First-principles data

formula	symmetry	case	functional	calculated band gap [eV]
NiCu$_{5}$Pt$_{2}$	No. 139	(100) in-plane biaxial strain of +2%, no out-of-plane cell relaxation	r2SCAN	0.0